Calculated properties

When orthorhombic OsP2 (001) with an orthorhombic TlF (001) overlayer is calculated with r2SCAN+rVV10 with HSE06 band edges, the barrier height for holes going from the film to the substrate is -1.73 eV and the barrier height for electrons going from the substrate to the film is 0.39 eV.

When hexagonal InGaO3 (11-20) with a cubic MgO (100) overlayer is calculated with r2SCAN+rVV10 with HSE06 band edges, the barrier height for holes going from the film to the substrate is 0.24 eV and the barrier height for electrons going from the substrate to the film is 3.63 eV.

When orthorhombic ScAlN2 (110) [wurtzite (10-10)] with a cubic Bi12SiO20 (110) overlayer is calculated with r2SCAN+rVV10 with HSE06 band edges, the barrier height for holes going from the film to the substrate is -0.63 eV.

We ran r2SCAN+rVV10 with HSE06 band edges on rhombohedral Ga2O3 (0001) with a cubic InP (111)B overlayer and found that its barrier height for holes going from the film to the substrate is 2.01 eV and its barrier height for electrons going from the substrate to the film is -1.24 eV.

When I-4 Cu2ZnGeTe4(100) on P42/ncm AuBr(001), fit 2 is calculated with r2SCAN+rVV10 with HSE06 band edges, the barrier height for holes going from the film to the substrate is 1.25 eV and the barrier height for electrons going from the substrate to the film is -0.860 eV.

When P63/mmc BaAgSb(10-10) on F-43m InAs(110) is calculated with r2SCAN+rVV10 with HSE06 band edges, the barrier height for holes going from the film to the substrate is 1.08 eV and the barrier height for electrons going from the substrate to the film is 1.14 eV.

We ran r2SCAN+rVV10 with dielectric-dependent hybrid r2SCAN band edges on I-42d MgSiAs2(001) on I-42d ZnSnP2(100), fit 3 (remark: not checked against measurements) and found that its barrier height for holes going from the film to the substrate is -0.06 eV and its barrier height for electrons going from the substrate to the film is 0.13 eV.

When tetragonal CdZnTe2 (100) [zincblende (110)] with a tetragonal AlInP2 (112) [zincblende (110)] overlayer is calculated with r2SCAN+rVV10 with HSE06 band edges, the barrier height for holes going from the film to the substrate is -0.257 eV and the barrier height for electrons going from the substrate to the film is 0.401 eV.

We ran r2SCAN+rVV10 with HSE06 band edges on cubic Ca3SnO (100) with a cubic CaO (100) overlayer and found that its barrier height for holes going from the film to the substrate is -4.52 eV and its barrier height for electrons going from the substrate to the film is 0.550 eV.

We ran r2SCAN+rVV10 with HSE06 band edges on rhombohedral CsICl2 (01-12) with a cubic LaAlO3 (110) overlayer and found that its barrier height for holes going from the film to the substrate is -0.305 eV and its barrier height for electrons going from the substrate to the film is 1.36 eV.

When orthorhombic Al2TiO5 (010) with a trigonal PbSb2O6 (10-11) overlayer is calculated with r2SCAN+rVV10 with HSE06 band edges, the barrier height for holes going from the film to the substrate is 1.42 eV and the barrier height for electrons going from the substrate to the film is -0.0870 eV.

We ran r2SCAN+rVV10 with HSE06 band edges on cubic TaRuSb (110) with a tetragonal Ba2ZrO4 (001) overlayer and found that its barrier height for holes going from the film to the substrate is -4.22 eV and its barrier height for electrons going from the substrate to the film is -0.85 eV.

We ran HSE on I-42d CdSnP2(110) on I-42d MgGeAs2(110) (remark: not checked against measurements) and found that its barrier height for holes going from the film to the substrate is -0.01 eV and its barrier height for electrons going from the substrate to the film is -0.34 eV.

When triclinic HfZrO4 (101) [baddeleyite (-101)] with a SiO2 (100) [P41212] overlayer is calculated with r2SCAN+rVV10 with HSE06 band edges, the barrier height for holes going from the film to the substrate is -0.241 eV and the barrier height for electrons going from the substrate to the film is 1.95 eV.

When cubic InSb (100) with a tetragonal HfGeO4 (001) overlayer is calculated with r2SCAN+rVV10 with HSE06 band edges, the barrier height for holes going from the film to the substrate is -4.87 eV and the barrier height for electrons going from the substrate to the film is 1.28 eV.

We ran HSE on F-43m InP(100) on I-42d CdGeAs2(100), fit 3 (remark: not checked against measurements) and found that its barrier height for holes going from the film to the substrate is -0.47 eV and its barrier height for electrons going from the substrate to the film is 0.46 eV.